Calculated properties

| Formula | Symmetry | Method | Wavenumber of the lowest-lying optical phonon at the Brillouin zone centre (negative if imaginary) [cm⁻¹] | Coefficient of linear expansion at room temperature averaged over the three principal axes [10⁻⁶/K] | Thermodynamic Grüneisen parameter γ_th at room temperature | Constant-pressure heat capacity at room temperature [J/(mol K)] | Entropy (298.15 K) [J/(mol K)] |
|---|---|---|---|---|---|---|---|
| Sc₆Ga₂C (scandium gallium carbide) | Fm3̄m | GGA-PBEsol | 73.98 | 11.01 | 1.327 | 208.08 | 264.60 |